Q: What does r2SCAN+rVV10 with HSE06 band edges give for the molybdenum ditelluride/Mo$_{0.5}$W$_{0.5}$S$_{2}$ vdW heterojunction?
A: The conduction band lineup (top layer measured from the bottom layer) is 0.241 eV.

Task: estimate the r2SCAN+rVV10 with HSE06 band edges result for the BiITe/antimonene vdW heterojunction.
Answer: conduction band lineup (top layer measured from the bottom layer) -1.20 eV

Q: What does r2SCAN+rVV10 with HSE06 band edges give for YOI on In2Se3-oct?
A: The conduction band lineup (top layer measured from the bottom layer) is 2.95 eV.

Task: estimate the r2SCAN+rVV10 with HSE06 band edges result for the magnesium chloride/MoSTe vdW heterojunction.
Answer: conduction band lineup (top layer measured from the bottom layer) 1.41 eV

Task: estimate the r2SCAN+rVV10 with HSE06 band edges result for the gallium selenide/molybdenum diselenide vdW heterojunction.
Answer: conduction band lineup (top layer measured from the bottom layer) 0.465 eV

Task: estimate the r2SCAN+rVV10 with HSE06 band edges result for the hafnium diselenide/PtSeTe vdW heterojunction (remark: unreliable, as it has next to no gap).
Answer: conduction band lineup (top layer measured from the bottom layer) -0.932 eV

Task: estimate the r2SCAN+rVV10 with HSE06 band edges result for the germanium monosulfide/hafnium nitride bromide vdW heterojunction.
Answer: conduction band lineup (top layer measured from the bottom layer) 0.944 eV

Task: estimate the r2SCAN+rVV10 with HSE06 band edges result for the HfSeS/hafnium disulfide vdW heterojunction.
Answer: conduction band lineup (top layer measured from the bottom layer) 0.145 eV